{"compound": "Y₂Sc₂Ag₃Hg₅", "space_group": "P1", "method": "PET-OMat-S (machine-learned potential)", "unit cell volume (Z = 1) [Å³]": 266.2, "volume per atom [Å³]": 22.18}
{"compound": "Pd₂Pt₂GeSi", "space_group": "P-6m2", "method": "DFT (PBEsol)", "unit cell volume [Å³]": 86.57, "number of formula units Z": 1, "volume per atom [Å³]": 14.43}
{"compound": "MoRu₂Ni", "space_group": "Imm2", "method": "DFT (PBEsol)", "unit cell volume (8 atoms) [Å³]": 105.0}
{"compound": "Li₂CdPO₃N", "space_group": "Pmn2₁", "method": "hybrid DFT (HSE06)", "unit cell volume [Å³]": 175.4, "number of formula units Z": 2}
{"compound": "Be₃Zn₂S₃Se₂", "space_group": "R3m", "method": "DFT (r2SCAN)", "unit cell volume (hexagonal axes) [Å³]": 529.7, "number of atoms in the cell": 30}
{"compound": "cubic spinel copper ferrite", "method": "r2SCAN+rVV10", "unit cell volume (56 atoms) [Å³]": 580.7, "volume per atom [Å³]": 10.37}
{"compound": "Y₂AgZn₄Al₃", "space_group": "P-4m2", "method": "DFT (r2SCAN)", "unit cell volume (10 atoms) [Å³]": 185.9, "volume per atom [Å³]": 18.59}
{"compound": "Hf₃Zr₂TaN₆", "space_group": "C2/m", "method": "DFT (r2SCAN)", "unit cell volume (Z = 2) [Å³]": 277.7}